{"compound": "defect chalcopyrite Ga₂CoS₄", "method": "r2SCAN", "Co-projected mean phonon frequency [cm-1]": 183, "Ga-projected mean phonon frequency [cm-1]": 182, "S-projected mean phonon frequency [cm-1]": 268}
{"compound": "Ni₂SbTe₂", "space_group": "P6₃/mmc, no. 194", "method": "r²SCAN+rVV10", "Ni-projected mean phonon frequency [cm-1]": 186, "Sb-projected mean phonon frequency [cm-1]": 129, "Te-projected mean phonon frequency [cm-1]": 113}
{"compound": "ScBiCa₂O₆", "space_group": "P2₁/c, no. 14", "method": "r2SCAN", "Ca-projected mean phonon frequency [cm-1]": 208, "Bi-projected mean phonon frequency [cm-1]": 165, "Sc-projected mean phonon frequency [cm-1]": 281, "O-projected mean phonon frequency [cm-1]": 389}
{"compound": "ZrCu₂Ba₂S₅", "space_group": "C2/m, no. 12", "method": "r2SCAN", "Ba-projected mean phonon frequency [cm-1]": 86, "Cu-projected mean phonon frequency [cm-1]": 121, "Zr-projected mean phonon frequency [cm-1]": 138, "S-projected mean phonon frequency [cm-1]": 234}